Formula  Symmetry  System  Functional  Remark  Result
ScSbO4  Cmmm  -  r2SCAN meta-GGA  -  bulk over shear modulus 1.92; longitudinal sound speed 7.78 km/s; transverse sound speed 4.31 km/s; mean sound speed 4.80 km/s; Debye temperature 627 K; minimum lattice thermal conductivity 1.8 W/(m K)
Sn3Ge2Si  P3m1  -  DFT-LDA  -  lowest optical phonon at the zone centre (negative if imaginary) 44.42 cm⁻¹
Sr2IrAgN  P4/mmm  -  r2SCAN meta-GGA  -  volume 22 Å³/atom
RbScO2  P63/mmc  pressurized to 3 GPa  DFT (PBEsol)  without LO-TO splitting  highest zone-center phonon 597 cm-1